Computed values

r2SCAN+rVV10 gives triclinic Tl$_{2}$AgNp$_{2}$Se$_{6}$ (P$\bar{1}$) an energy above hull of 94 meV/atom, a cohesive energy of 4.05 eV/atom, a states at Fermi level of 0.62 per eV per atom, an unenhanced Sommerfeld coefficient of 16.1 mJ/(mol K²), a density of 7.40 g/cm³ and a formation energy with spin-orbit coupling of -0.934 eV/atom. r2SCAN+rVV10 predicts that Ag3ThI2Cl6 (C2/m) has an energy above hull of 78 meV/atom, a cohesive energy of 3.49 eV/atom, a states at Fermi level of 0.57 per eV per atom, an unenhanced Sommerfeld coefficient of 16.1 mJ/(mol K²), a density of 4.97 g/cm³ and a formation energy with spin-orbit coupling of -1.268 eV/atom. r²SCAN gives monoclinic Na$_{5}$NpO$_{6}$ (C2/m) a vibrational entropy (50 K) of 18 J/(mol K), a vibrational entropy (100 K) of 67 J/(mol K), a vibrational entropy (200 K) of 179 J/(mol K), a vibrational entropy (298 K) of 271 J/(mol K), a vibrational entropy (600 K) of 461 J/(mol K) and a vibrational entropy (1000 K) of 608 J/(mol K). r²SCAN gives monoclinic Ba$_{8}$AgGe$_{2}$ (C2/m) an energy above hull of 51 meV/atom, a cohesive energy of 2.79 eV/atom, a states at Fermi level of 0.49 per eV per atom, an unenhanced Sommerfeld coefficient of 12.6 mJ/(mol K²) and a density of 4.63 g/cm³. r2SCAN+rVV10 gives non-crystalline Ge–Te–Se (30 at.% Ge, 43 at.% Te and 27 at.% Se) (remark: a learned potential made the glass) a vibrational entropy at 300 K of 5.35 k_B per atom and a zero-point energy of 23.3 meV/atom. r²SCAN gives La4Pd3Au (Pmm2) an energy above hull of 4 meV/atom, a cohesive energy of 4.78 eV/atom, a states at Fermi level of 0.81 per eV per atom, an unenhanced Sommerfeld coefficient of 15.20 mJ/(mol K²), a density of 8.49 g/cm³ and a formation energy with spin-orbit coupling of -0.861 eV/atom. r²SCAN predicts that MgAlF5·2H2O (Imma) has an isochoric heat capacity (50 K) of 25 J/(mol K), an isochoric heat capacity (100 K) of 78 J/(mol K), an isochoric heat capacity (200 K) of 164 J/(mol K), an isochoric heat capacity (298 K) of 209 J/(mol K), an isochoric heat capacity (600 K) of 260 J/(mol K) and an isochoric heat capacity (1000 K) of 282 J/(mol K). PBEsol+DMFT predicts that tetragonal Ni$_{6}$Ga$_{4}$AlSn (I4/mmm) has an electronic heat capacity coefficient γ of 11.26 mJ/(mol K²). r²SCAN gives triclinic Cu$_{3}$Nb$_{2}$O$_{8}$ (P$\bar{1}$) an isochoric heat capacity (50 K) of 47 J/(mol K), an isochoric heat capacity (100 K) of 112 J/(mol K), an isochoric heat capacity (200 K) of 200 J/(mol K), an isochoric heat capacity (298 K) of 247 J/(mol K), an isochoric heat capacity (600 K) of 299 J/(mol K) and an isochoric heat capacity (1000 K) of 315 J/(mol K). GGA-PBEsol gives orthorhombic WV$_{2}$Si$_{6}$ (C222) a lowest optical phonon at the zone centre (negative if imaginary) of 156.8 cm⁻¹, a mean linear thermal expansion coefficient at 300 K of 7.155 10⁻⁶/K, a mean Grüneisen parameter at 300 K of 1.576, a heat capacity at constant pressure at 300 K of 192.87 J/(mol K) and an entropy at 298.15 K of 178.11 J/(mol K). PET-MAD, harmonic, at constant volume, on a structure that the potential relaxed and DFT didn't gives tetragonal Sn$_{2}$MoO$_{4}$ (P4$_{2}$/m) a harmonic heat capacity at 298 K by a learned potential of 141.4 J/(mol K). PBEsol+DMFT gives tetragonal Ti$_{4}$RhCo$_{3}$ (P4/mmm) (keeping the Sc$_{4}$RhCo$_{3}$ lattice) an electronic heat capacity coefficient γ of 53.224 mJ/(mol K²).